Computed values

* Zn12Sb5As3O24 in P1: GGA-PBEsol unit cell volume 699.9 Å³, number of formula units Z 1
* K3 P1 S2 Se2 in Fmm2, #42: r²SCAN unit cell volume 944.2 Å³, number of formula units Z 4
* potassium strontium lead oxide K2SrPbO4 in P2/m, #10: r²SCAN unit cell volume (8 atoms) 134.8 Å³, volume per atom 16.85 Å³
* Ta3HfO8 in P2/c: r²SCAN unit cell volume 247.8 Å³, number of formula units Z 2
* manganese iridium germanide Mn4Ir7Ge6 in Im-3m, #229: GGA-PBEsol unit cell volume 503.9 Å³, number of atoms in the cell 34
* ordered Cd0.5Hg0.5Te in P-4m2, #115: r²SCAN unit cell volume (4 atoms) 141.6 Å³
* AgLiMn2O4 in Pmm2: GGA-PBEsol unit cell volume 85.69 Å³, number of atoms in the cell 8
* IrC2 in Immm: MS-B86bl unit cell volume (6 atoms) 59.82 Å³
* magnesium titanium sulfide MgTi2S4 in C2, #5: r²SCAN unit cell volume 512.4 Å³, number of formula units Z 4
* B1 In1 N2 in P3m1, #156: GGA-PBE unit cell volume (4 atoms) 43.46 Å³
* Si1 Sn1 in P-6m2, #187: LDA unit cell volume 104.6 Å³, number of formula units Z 2
* cadmium magnesium zinc selenide CdMg2Zn2Se5 in R3m, #160: GGA-PBEsol unit cell volume (hexagonal axes) 748.7 Å³, number of atoms in the cell 30
* Pb4Bi2O9 in P-3m1: GGA-PBE unit cell volume (15 atoms) 253.5 Å³
* zinc metastannate in I4/mcm, #140: r²SCAN unit cell volume 235.2 Å³, number of formula units Z 4
* indium gallium aluminum phosphide InGaAl2P4 in Cm, #8: PET-MAD-S 1.6 (machine-learned potential) unit cell volume (16 atoms) 346.3 Å³
* holmium tantalate in P2/c, #13: GGA-PBE unit cell volume (Z = 2) 149.3 Å³